Calculated properties

Q: What does AFQMC on cohesion (against r2SCAN) give for Mg2Ge2AsP3 (C2, #5)?
A: The auxiliary-field quantum Monte Carlo correction to the cohesive energy is 0.06 eV per atom.